We ran r2SCAN meta-GGA on Sc4SiTe2Se [P2/m] and found that its small-sphere absorption in water over the 400–700 nm range is 16 μm²/μm³ and its small-sphere absorption in water over the 700–1350 nm range is 8.9 μm²/μm³.
When the chalcopyrite GaCuS2(102) surface (outermost layer GaCuS2, subsurface GaCuS2) is calculated with r2SCAN meta-GGA, the occupied surface-state energy relative to the VBM is 0.17 eV and the directionally averaged tensile surface stress is 0.3 N/m.
We ran r2SCAN meta-GGA on NiTi2 [I4/mmm] and found that its shear modulus G is 65 GPa and its E-modulus is 171 GPa.
We ran r2SCAN shifted to the HSE06 gap on Mg2AgTl3F9 [C2/m] and found that its RI at 589 nm (along c) is 1.81, its RI at 589 nm (along b) is 1.83 and its refractive index along the a axis at 589 nm is 1.84.
When VSrRbS4 [P2_1/m] is calculated with r2SCAN+rVV10, the electron effective mass m* is 1.90 mₑ.
We ran r2SCAN meta-GGA on CoZr4N2 [Cmcm] and found that its highest spin moment in any atom-centred sphere is 0.94 Bohr magnetons.
We ran r2SCAN meta-GGA on NiCo4Zr [F-43m] and found that its logarithmic derivative of the magnetic moment with respect to volume is 0.88.
We ran r2SCAN+rVV10 on Al2InCsCl8 [R-3] and found that its shortest Al–Cl bond length is 2.14 Å, its shortest In–Cl bond length is 3.20 Å and its shortest Cs–Cl bond length is 3.55 Å.
We ran PET-OMAD-S (machine-learned potential) on Cd2Zn3BeS4Se2 [P1] and found that its heat of formation is -0.75 eV per atom.
When Au2PdO4 [P4/ncc] is calculated with r2SCAN meta-GGA, the 4d-projected local density of states at the Fermi level per eV per palladium atom is 0.29, the 5d-projected local density of states at the Fermi level per eV per gold atom is 0.065 and the 2p-projected local density of states at the Fermi level per eV per oxygen atom is 0.046.
When Zn3Si4O12H2 [P-1] is calculated with r2SCAN+rVV10, the in-plane electron effective mass is 0.43 mₑ, the density of states effective mass for electrons is 0.45 mₑ, the 300 K effective density of conduction-band states NC is 7.6e+18 cm⁻³, the energy offset of the second conduction band from the first is 1.87 eV, the hole eff. mass is 5.0 mₑ and the hole eff. mass (in-plane) is 3.4 mₑ.
When substitutional molybdenum on the aluminum site (MoAl) in Al5Y3O12 garnet (position 16a, x/a = 0, y/b = 0, z/c = 0) is calculated with DD-RSH-CAM, the spectral width of the emission at T = 300 K (h⁺ capture, initial q = 0) is 0.76 eV.
We ran a dielectric-dependent hybrid+SOC on NaSbO3/PbTi0.25Ge0.75O3 on SrTiO3(001) and found that its valence band offset Ev(NaSbO3) − Ev(PbTi0.25Ge0.75O3) is -1.76 eV, its calculated bandgap of NaSbO3 is 3.31 eV and its calculated bandgap of PbTi0.25Ge0.75O3 is 2.62 eV.
When Zn vacancy in Zn8TeSe7 [F-43m] (site 16e at 0.62 0.62 0.62, in the growth that favours it most) is calculated with r2SCAN with HSE06 band edges (remark: further charges may be stable), the defect formation energy of the +2 charge state for EF at the valence band edge is 2.53 eV, the defect formation energy of the -1 charge state for EF at the valence band edge is 2.82 eV and the defect formation energy of the -2 charge state for EF at the valence band edge is 3.48 eV.
When HfNbZn4 [F-43m] is calculated with r2SCAN meta-GGA, the optical reflectivity R at 450 nm is 45 %, the optical reflectivity R at 550 nm is 50 %, the optical reflectivity R at 633 nm is 50 % and the optical reflectivity R at 650 nm is 50 %.
We ran r2SCAN+rVV10 on Bi3Y4 [I-43d] and found that its heat of formation is -0.96 eV per atom.